DFT results

With PET-OMat-S (machine-learned potential), we obtain for PtMg2 (Fm-3m) a volume of the unit cell (12 atoms) of 248.1 Å³.
With r²SCAN, we obtain for Nd2CoAl4Ge2 (I4/mmm) a unit cell volume of 347.4 Å³ and a number of atoms in the cell of 18.
Calculations on Cd2Sn2PAs3 (C2) with PET-OMat-S+D3(BJ) (machine-learned potential) yield a unit cell volume of 440.2 Å³ and a number of formula units Z of 2.
With SevenNet-0 (machine-learned potential), we obtain for Zr4Ru (R-3m) (remark: doubtful: it relaxed to a cell whose proportions differ from the given one's by over 8%) a unit cell volume (hexagonal axes) of 317.2 Å³ and a number of formula units Z of 3.
Calculations on Pd3CoS2Te2 (P3m1) with PBE yield a unit-cell volume of 147.1 Å³ and a number of formula units Z of 1.
With PBEsol, we obtain for Al3NSb2 (I-4m2) a unit cell volume of 249.7 Å³, a number of atoms in the cell of 12 and a volume per atom of 20.81 Å³.
With MACE-MPA-0 (machine-learned potential), we obtain for TaNb2Mo8 (C2/m) a conventional cell volume (Z = 2) of 359.7 Å³.
With r²SCAN, we obtain for Mg3Au2Al5 (Cm) a volume of the conventional unit cell of 1064 Å³ and a number of formula units Z of 6.
Calculations on Ba3WO6 (R-3) with r²SCAN yield a unit-cell volume (hexagonal axes) of 1108 Å³ and a number of atoms in the cell of 60.
Calculations on atokite (Pd3Sn) with rSCAN yield a volume of the unit cell of 64.24 Å³ and a number of formula units Z of 1.
Calculations on scheelite-type BaWO4 with r²SCAN yield a unit cell volume (24 atoms) of 404.4 Å³.
Calculations on AgAlS2 (R-3m) with PBEsol yield a conventional cell volume (hexagonal axes) of 231.3 Å³ and a number of atoms in the cell of 12.